- Au₂BaS₄Sn (I222): DFT-HSE06 calculated band gap 1.5 eV
- CaCdLi₂Sb₂ (Pmc2₁): DFT-HSE06 calculated band gap 0.9 eV
- Bi3O4Cl (C2/c): r²SCAN, corrected for spin-orbit coupling calculated band gap 2.8 eV [experiment: band gap = 2.79 eV (powder, indirect)]
- LaO₄Ta (C2/c): HSEsol calculated band gap 5.6 eV